Calculated properties

Crystal & Space group & Method & Result \\
\hline
Hg2Te2Cl & P-1 & r²SCAN+rVV10 & electric field gradient (EFG) V$_{zz}$ at chlorine nuclei 4.08 ×10²¹ V/m²; η of the EFG at Cl 0.72; absolute value of the nuclear quadrupole coupling constant of chlorine 8.06 MHz; max. NQR freq. (Cl) 4.37 MHz \\
Li$_{2}$AgSn & F$\bar{4}$3m & DFT (r2SCAN) & unscreened plasma frequency 6.6 eV; root-mean-square Fermi velocity 1.06 ×10⁶ m/s; electron–phonon coupling-weighted log-average phonon energy ħω_log 13 meV; coupling-weighted RMS phonon energy 21 meV; λ⟨ω²⟩ 160 meV²; median phonon energy weighted by α²F(ω)/ω 14 meV \\